First-principles data

Al₈Fe₄Zr (space group #139); DFT-r2SCAN; net magnetisation 6.44 μB per formula unit
eta-carbide-type Fe₃W₃N; DFT-r2SCAN; net magnetisation 7.50 μB per formula unit